{"formula": "CuH", "sg": "P63mc", "xc": "DFT-r2SCAN", "volume of the unit cell [Å³]": 31.40, "number of formula units Z": 2}
{"formula": "V3Re4N5 (vanadium rhenium nitride)", "sg": "P-6m2, #187", "xc": "DFT-PBEsol", "volume of the unit cell [Å³]": 118.2, "number of atoms in the cell": 12}
{"formula": "Na2AgAuSe2", "sg": "C2/m", "xc": "DFT-r2SCAN", "volume of the unit cell [Å³]": 319.7, "number of formula units Z": 2}
{"formula": "Ga2AlNAs2", "sg": "I-4m2", "xc": "TPSS", "volume of the unit cell [Å³]": 224.9, "number of formula units Z": 2, "volume per atom [Å³]": 18.74}